Computed values

r2SCAN predicts that orthorhombic gadolinium pyrosilicate (Gd2Si2O7) [Pnma, No. 62] (remark: the magnetic order is undecided) has a magnetization M of 0.00 μB/atom.
HSE06 predicts that monoclinic BaGd2Te3 [C2/m, No. 12] has a magnetization M of 0.00 μB/atom.
HSE06 gives monoclinic Mg3VO4 [P2/c, No. 13] (-3.6% biaxial (100) strain at constant perpendicular cell length) a magnetization M of 0.00 μB/atom.
v2-sregTM gives tetragonal EuZnSbF [P4/nmm, No. 129] (applied [001]–[100] shear of +1.5%) a magnetization M of 1.74 μB/atom.